Simulation summary

- zincblende MgSe in #216: r2SCAN volume of the unit cell 209.4 Å³, number of formula units Z 4
- Cs6OTe2 in #225: PBEsol cell volume V 1471 Å³, number of atoms in the cell 36
- ordered MgSe0.25Te0.75 in #156: PW91 unit cell volume 263.4 Å³, number of atoms in the cell 8
- pyrite IrO2: r2SCAN unit cell volume (12 atoms) 116.3 Å³
- YTi2S4I in #123: PET-OMAD-S (machine-learned potential) cell volume (Z = 1) 197.2 Å³
- ScAsO3 in #160: LDA cell volume V (hexagonal axes, 15 atoms) 208.6 Å³
- CaBi2ZrO6 in #148: r2SCAN unit cell volume (hexagonal axes, 30 atoms) 459.6 Å³
- BaMgPH in #156: mBEEF unit cell volume 86.47 Å³, number of formula units Z 1
- CaZn in Pm-3m: SevenNet-0 (machine-learned potential) cell volume 49.92 Å³, number of formula units Z 1
- cubic Sr2NiWO6 in #225: MACE-MPA-0 (machine-learned potential) volume of the unit cell (40 atoms) 513.0 Å³, volume per atom 12.82 Å³
- TiAu4 in I4/m: EAM (force field) unit cell volume 174.2 Å³, number of formula units Z 2, volume per atom 17.42 Å³
- ScRh4Ga3 in #166: r²SCAN+SOC volume of the conventional unit cell (hexagonal axes, Z = 3) 339.6 Å³
- Sc4Pd2CuAu in #166: r2SCAN unit cell volume (hexagonal axes) 433.2 Å³, number of formula units Z 3, volume per atom 18.05 Å³
- Y2S3 in #15: optB88-vdW conventional cell volume (Z = 4) 507.7 Å³
- PbSrTi2O6 in #123: PBE volume of the conventional unit cell (10 atoms) 123.8 Å³
- ordered CsSbS0.5TeSe0.5 in #1: HSE06 unit cell volume 357.6 Å³, number of atoms in the cell 8